First-principles data

Crystal	Space group	Functional	Result
cubic Zn$_3$PbSe$_4$ (zinc lead selenide)	Pm$\bar{3}$m	MACE-MPA-0 (machine-learned potential)	Θ$_D$ (elastic) 255.0 K
tetragonal AgCuCdSiS$_4$	I$\bar{4}$	r2SCAN meta-GGA	highest lattice vibrational frequency 525 cm⁻¹; highest zone-centre LO frequency 523 cm⁻¹; average phonon frequency 216 cm⁻¹; Debye temperature θ$_D$ from the average phonon frequency 414 K; largest gap in the phonon spectrum 92 cm⁻¹; zero-point energy 40.1 meV per atom